With r2SCAN+U+rVV10, we obtain for NiSb2F8·6H2O (P2_1/c) a total magnetic moment of 2.00 μB per formula unit.
With r2SCAN+rVV10, we obtain for Al2TiS4 (Fd-3m) a total magnetic moment of 0.00 μB per formula unit.